Computed values

## SrPb5Sn2 (I4/mmm)
PBEsol results
magnetic moment: 0.00 μB/atom